Computed values

formula; symmetry; system; method; remark; result
Y2PdZn16; R3m, #160; -; r2SCAN; -; resistivity times mean free path along worst axis 21.0 ×10⁻¹⁶ Ω m²
Sc2Ag3; I4/mmm, #139; (110) surface, 4.9 Å thick film; r2SCAN; -; "mean distance to the nearest neighbour 2.797 Å; distance between the film's outermost nuclei 2.511 Å; shortest distance between two atoms 2.782 Å"
PbB4O7; Pmn2_1, #31; silicon replacing boron (Si(B)), Wyckoff site 4b, x = 0.12, y = 0.67, z = 0.49, growth conditions minimizing the defect formation energy; r2SCAN with HSE06 band edges; further charges may be stable; formation energy with Fermi level at valence band top (charge +1) -1.81 eV
HfSeS on ZrS2; -; -; r2SCAN+rVV10 with HSE06 band edges; -; electron barrier from the lower sheet into the upper 0.278 eV
LaNi2In; P63/mmc; (11-20) surface, 11.0 Å film; HSE06; -; theoretical band gap 0.00 eV
CsLa2AgS4; Cmcm, #63; -; r2SCAN+rVV10 shifted to the HSE06 gap; -; "theoretical onset above band gap 1.03 eV; onset of direct absorption at 10 per μm 3.63 eV; direct absorption at 589 nm 0.00 per μm; efficiency of an ideal solar cell 0.5 μm thick by direct absorption 6.3 %"
ZrMo3CN; Imm2, #44; -; SevenNet-0 (machine-learned potential); -; formation energy -0.52 eV/atom
Na2LiCu3C6; R32, #155; -; PET-OMat-S+D3(BJ) (machine-learned potential); -; bulk modulus 40 GPa
CdZn3Se4; P-4m2, #115; conduction electrons; HSE06+SOC; -; "Seebeck coefficient at 300 K (doping 1e+18 per cm³) -237 μV/K; Seebeck coefficient at 300 K (doping 1e+19 per cm³) -84 μV/K; Seebeck coefficient at 300 K (doping 1e+20 per cm³) -22 μV/K"
Pt3Ni2In; P4/mmm, #123; -; HSE06; doubtful: the result may have an error that comes from the set-up or the analysis; lowest optical phonon at the zone centre (negative if imaginary) -135.7 cm⁻¹
Cs2LiInP2; Ibam; -; r2SCAN+rVV10 shifted to the HSE06 gap; -; "theoretical onset above band gap 0.30 eV; onset of direct absorption at 10 per μm 2.88 eV; direct absorption at 589 nm 0.55 per μm; efficiency of an ideal solar cell 0.5 μm thick by direct absorption 16.0 %"
Sc2Ir3PtSi4; P-4m2, #115; -; r2SCAN; -; "width of hyperbolic range 0.00 eV; mean interband ε2 from 800 to 2500 nm 39"
La4RhCu3; Pmm2; -; r2SCAN; -; elastic Debye temperature 141.3 K
WPtS2Se2; Pm, #6; -; rev-vdW-DF2; -; "density 8.454 g/cm³; mean distance to the nearest neighbour 2.442 Å; lattice constant a 5.720 Å; lattice constant b 3.413 Å; lattice constant c 6.046 Å; β of the conventional cell 90.08 °"
rhombohedral AgBiSe2; R-3m, #166; -; HSE06+SOC; -; "undoped Seebeck coefficient (300 K) 110 μV/K; undoped Seebeck coefficient (600 K) 119 μV/K; undoped Seebeck coefficient (900 K) 125 μV/K"
Cs3AgAuCl2Br3; I4mm, #107; -; optB88-vdW; -; volume 37.2 Å³/atom
Y5Pt2; C2/c, #15; -; r2SCAN; metallic, and in good metals electrons carry most of the heat; "bulk over shear modulus 3.32; longitudinal sound speed 3.53 km/s; transverse sound speed 1.63 km/s; mean sound speed 1.84 km/s; Debye temperature 182 K; minimum lattice thermal conductivity 0.42 W/(m K)"
PbReF6; R-3m, #166; -; PBEsol; without LO-TO splitting; highest zone-center phonon frequency 618 cm-1
Ir2SnSi; Pmmn, #59; -; r2SCAN; -; "elastic constant (C44) 60.0 GPa; elastic constant (C55) 71.1 GPa; elastic constant (C66) 111 GPa"
Sr2Ni2ZrS5; C2/m, #12; at 300 kelvin; r2SCAN; -; "frequency below which heat is carried (50%) 53 cm-1; frequency below which heat is carried (90%) 115 cm-1"
Pd5ZnS; P4/mmm, #123; -; r2SCAN; -; "electron phonon coupling lambda 0.31; three lowest branches share of lambda 41 %; superconducting temperature 0.00 K; superconducting temperature anisotropic 0.00 K; Sommerfeld coefficient with phonon enhancement 7.1 mJ/(K² mol of formula units); states of both spins at Fermi level 0.33 per eV per atom"
SrY2Ag; P4mm; -; r2SCAN; -; states at the Fermi level 0.49 per eV per atom
C15H18N2O5; P-1, #2; -; r2SCAN+rVV10; -; formation energy -0.35 eV/atom
NaZn2(HPO4)(PO4); P-1, #2; -; HSE06; -; theoretical band gap 6.06 eV
WO3; Cmcm, #63; -; r2SCAN; -; "electron Frohlich coupling 1.74; electron polaron binding 139 meV; hole Frohlich coupling 3.56; hole polaron binding 293 meV; mean longitudinal polar phonon 79 meV"
tetragonal MoO2; -; +1.5% biaxial strain in (110), no Poisson relaxation; HSE06; -; theoretical band gap 0.00 eV
SnTaWO7; P21/m; -; r2SCAN; -; net magnetic moment 0.00 μB/atom
BaNd2NiO5; Immm, #71; (010) surface; r2SCAN; "about 0.9 eV less on a face of like energy; 4f levels left out"; "surface semilocal electron affinity 2.80 eV; surface semilocal ionisation energy 4.83 eV"
CoPd; Pnma, #62; -; PBEsol; -; volume 12.7 Å³/atom
IrTaNbO7; P2_1/c, #14; -; r2SCAN+rVV10; -; "density 8.44 g/cm³; energy above competing phases 22 meV/atom; cohesive energy 6.66 eV/atom; states at Fermi level 0.17 per eV per atom"
Ca3MgCuAg; I4/mmm, #139; -; LDA; doubtful: it includes the strain energy of another functional's geometry; energy of mixing from Ca3MgAg2 and Ca3MgCu2 in the P4/mmm structure 7.240 meV/atom
Lu3ScC2F4; Cm, #8; -; PBEsol; -; formation energy -2.41 eV/atom